r²SCAN run on orthorhombic La3CuO in Cmcm finished: unit cell volume (20 atoms) = 487.2 Å³, volume per atom = 24.36 Å³